BaZnGaSi2 (space group I-4m2) by PET-MAD-S 1.6 (machine-learned potential) -> unit cell volume 207.5 Å³, number of atoms in the cell 10, volume per atom 20.75 Å³
LaPtAsO$_6$ (space group P312) by HSE -> unit cell volume (9 atoms) 115.7 Å³
Y$_2$Hf$_2$RuIr$_3$ (space group I4mm) by GGA-PBEsol -> unit cell volume 290.1 Å³, number of atoms in the cell 16, volume per atom 18.13 Å³
AlMoO(PO4)2 (space group P4/ncc) by r2SCAN+U -> unit cell volume 677.0 Å³, number of formula units Z 4
InBSb$_2$ (space group R3m) by PET-MAD-S 1.6 (machine-learned potential) -> unit cell volume (hexagonal axes, Z = 3) 307.9 Å³
Tl$_2$MnO$_3$ (space group P1) by r2SCAN+U -> unit cell volume (12 atoms) 223.1 Å³
PtNi7Si8 (space group Cm) by rev-vdW-DF2 -> unit cell volume (Z = 2) 401.9 Å³
NbAs2 (space group C2/m) by AM05 -> unit cell volume 212.7 Å³, number of atoms in the cell 12, volume per atom 17.73 Å³
KCl by r²SCAN -> unit cell volume (8 atoms) 249.2 Å³
C15 NbCr$_2$ (space group Fd$\bar{3}$m) by B3LYP -> unit cell volume 333.6 Å³, number of formula units Z 8, volume per atom 13.90 Å³
Zn$_4$Se$_2$TeS (space group Fmm2) by SevenNet-0 (machine-learned potential) -> unit cell volume 773.2 Å³, number of formula units Z 4
Hf3Co4Al (space group R-3m) by GGA-PBEsol -> unit cell volume (hexagonal axes, Z = 3) 343.9 Å³